[HSE06 hybrid DFT] Cs₂Pd₂PtSe₄ [Fmmm, #69] (remark: doubtful: it includes the strain energy of another functional's geometry): ΔH_mix relative to Cs₂Pt₃Se₄ (Fmmm) and Cs₂Pd₃Se₄ (Fmmm) = -2.969 meV/atom